First-principles data

With rVV10+SOC, we obtain for Zr2Si3C5 (Imm2) a mean density of states in a window of roughly ±0.2 eV centred on E_F of 0.111 states/eV per atom.
Calculations on CaY₃ (#187) with DFT (PBEsol) yield a mean density of states in a window of roughly ±0.2 eV centred on E_F of 1.855 states/eV per atom, a Fermi-surface average of v_F of 1.553 10⁵ m/s, a Drude plasma energy ħω_p averaged over directions of 2.050 eV, a ħω_p,ab of 2.067 eV, a c-axis Drude plasma frequency of 2.017 eV and a ⟨ρλ⟩ (orientational average) of 23.07 10⁻¹⁶ Ω m².
With M06-SX, we obtain for IrRhIn₂ (#225) a mean density of states in a window of roughly ±0.2 eV centred on E_F of 0.279 states/eV per atom and a Fermi-surface average of v_F of 8.288 10⁵ m/s.
Calculations on Mn2Ni4PtPd (Pmmm) (+2.25% biaxial strain in the (001) plane, other dimensions held) with DFT (PBEsol) yield a mean density of states in a window of roughly ±0.2 eV centred on E_F of 0.982 states/eV per atom, a spin polarisation near the Fermi level of 5.42 %, a maximum local spin moment of 3.455 μB, an energy difference ΔE with respect to the unstrained lattice of 15.43 meV/atom and a mean in-plane stress (negative in compression) of 8.849 GPa.
With HSE12s, we obtain for the (110) surface of ScAuAg (P4/mmm) (7.4 Å film) a mean density of states in a window of roughly ±0.2 eV centred on E_F of 0.570 states/eV per atom.
With hybrid DFT (HSE06), we obtain for Cs₃AgTe (#176) (uniaxially strained by -1.5% along [0001], zero transverse strain) (remark: doubtful) a mean density of states in a window of roughly ±0.2 eV centred on E_F of 0.311 states/eV per atom.
Calculations on TiWVC₃ (#156) (biaxially strained by +1% in the (10-10) plane, cell otherwise fixed) with DFT (r2SCAN) yield a mean density of states in a window of roughly ±0.2 eV centred on E_F of 0.478 states/eV per atom, an energy difference ΔE with respect to the unstrained lattice of 4.668 meV/atom and a mean in-plane stress (negative in compression) of 7.413 GPa.
With LDA (VWN), we obtain for Mo2GaC MAX phase (P63/mmc) a mean density of states in a window of roughly ±0.2 eV centred on E_F of 0.574 states/eV per atom.
Calculations on a (100)-oriented Ti₅Cr surface (#65) (film thickness 8.9 Å) with DFT (PBEsol) yield a mean density of states in a window of roughly ±0.2 eV centred on E_F of 1.463 states/eV per atom.
With BLYP, we obtain for PtPd (#194) (in the PtAu lattice) a mean density of states in a window of roughly ±0.2 eV centred on E_F of 2.399 states/eV per atom and a Fermi-surface average of v_F of 2.369 10⁵ m/s.
Calculations on Sc₂Ni₂Ga (#71) (in the Sc₂Ni₂Si lattice) with DFT (PBEsol) (remark: doubtful: the average over energy may be far from the value at the Fermi level itself, and can even change the other way) yield a mean density of states in a window of roughly ±0.2 eV centred on E_F of 0.811 states/eV per atom.
With DFT (r2SCAN), we obtain for HgGeBi₂ (#122) (uniaxial strain ε = -0.8% along [110]) a mean density of states in a window of roughly ±0.2 eV centred on E_F of 0.147 states/eV per atom, an energy difference ΔE with respect to the unstrained lattice of 0.312 meV/atom and a stress along the uniaxial loading direction (positive for tension) of -0.321 GPa.
With DFT (PBEsol), we obtain for a (110) film of La₅ScZn₄ (about 8 Å thick, with mercury in place of the outermost zinc) a mean density of states in a window of roughly ±0.2 eV centred on E_F of 1.159 states/eV per atom.
Calculations on Ti₄O₂PSe (#187) with TPSS yield a mean density of states in a window of roughly ±0.2 eV centred on E_F of 0.644 states/eV per atom.
Calculations on NbSi (#62) with DFT (PBEsol) yield a mean density of states in a window of roughly ±0.2 eV centred on E_F of 0.558 states/eV per atom.
Calculations on Ni₃AuIn₂ (#191) ((0001)-plane biaxial strain: -1.6%) with TPSS yield a mean density of states in a window of roughly ±0.2 eV centred on E_F of 0.793 states/eV per atom, an energy difference ΔE with respect to the unstrained lattice of 8.090 meV/atom and a mean in-plane stress (negative in compression) of -4.707 GPa.